First-principles data

Ga2Au4CuY (R-3m)
functional: r2SCAN
plasma frequency: 5.89 eV
rms Fermi velocity: 8.81 ×10⁵ m/s
resistivity times mean free path: 12.7 ×10⁻¹⁶ Ω m²
lowest plasma frequency: 4.04 eV
highest plasma frequency: 6.62 eV
resistivity times mean free path along best axis: 10.2 ×10⁻¹⁶ Ω m²